DFT results

Crystal  Method  Elastic bulk modulus [GPa]
Pu2C3-type yttrium sesquicarbide  r²SCAN  124